First-principles data

r2SCAN with HSE06 band edges run on orthorhombic InLaO₃, point defect V_O, 4c site (0.46, 0.25, 0.61) (remark: further charges may be stable) finished: number of unpaired electrons (q = +2) = 0.00, number of unpaired electrons (q = +1) = 1, number of unpaired electrons (q = 0) = 0.00
r2SCAN with HSE06 band edges run on cubic Sc2O3 (Ia-3), N on O's site (remark: further charges may be stable) finished: number of unpaired electrons (q = +3) = 2, number of unpaired electrons (q = +2) = 1, number of unpaired electrons (q = 0) = 1, number of unpaired electrons (q = -1) = 0.00
r2SCAN with HSE06 band edges run on BaY2Si2O7F2 (P-1), Al on Si's site, site 2i at 0.27 0.93 0.22 (remark: further charges may be stable) finished: number of unpaired electrons (q = 0) = 1, number of unpaired electrons (q = -1) = 0.00
r2SCAN with HSE06 band edges run on As₃Be₂PSi₂ (C2), point defect V_As, 4c site (0.25, 0.26, 0.77) finished: number of unpaired electrons (q = +1) = 0.00, number of unpaired electrons (q = 0) = 1, number of unpaired electrons (q = -1) = 0.00
r2SCAN with HSE06 band edges run on S₄Y₂Zn (Pnma), point defect Mg_Y, Wyckoff position 4a (0, 0, 0) finished: number of unpaired electrons (q = +3) = 0.00, number of unpaired electrons (q = 0) = 1, number of unpaired electrons (q = -1) = 0.00
r2SCAN+rVV10 with HSE06 band edges run on Cs2Te3 (Cmc21), Cs vacancy, site 4a at 0 0.08 0 finished: number of unpaired electrons (q = +1) = 0.00, number of unpaired electrons (q = 0) = 1, number of unpaired electrons (q = -1) = 0.00
r2SCAN with HSE06 band edges run on HfO₉Si₃Sr (P6̄c2), point defect Nb_Hf finished: number of unpaired electrons (q = +1) = 0.00, number of unpaired electrons (q = 0) = 1, number of unpaired electrons (q = -1) = 2
r2SCAN with HSE06 band edges run on chalcopyrite AgGaS2 (I-42d), N on S's site finished: number of unpaired electrons (q = 0) = 1, number of unpaired electrons (q = -1) = 0.00
r2SCAN with HSE06 band edges run on Cd₄OS₃ (Pmn2₁), point defect N_S, on the 4b lattice site at 0.25, 0.33, 0.11 finished: number of unpaired electrons (q = 0) = 1, number of unpaired electrons (q = -1) = 0.00
r2SCAN with HSE06 band edges run on F₆TiZn (R3̄), point defect Ta_Ti (remark: further charges may be stable; Its formation energy is below zero at every Fermi level, so either the crystal takes up this defect in bulk, or a competing phase that would limit it isn't listed) finished: number of unpaired electrons (q = +1) = 0.00, number of unpaired electrons (q = 0) = 1
r2SCAN with HSE06 band edges run on UO2Cl2 (Pnma), S on Cl's site finished: number of unpaired electrons (q = +3) = 0.00, number of unpaired electrons (q = +1) = 0.00, number of unpaired electrons (q = 0) = 1, number of unpaired electrons (q = -1) = 0.00
r2SCAN with HSE06 band edges run on AlPSi (P3m1), point defect O_P, on the 1b lattice site, (x, y, z) = (1/3, 2/3, 0.09) finished: number of unpaired electrons (q = +1) = 0.00, number of unpaired electrons (q = 0) = 1